Simulation summary

crystal, functional, remark, calculated Tauc gap [eV], refractive index at 633 nm
melt-quenched amorphous Si0.73Mg0.27O0.36N0.92, r2SCAN with HSE06's shift, a learned potential made the glass, 4.886, 1.896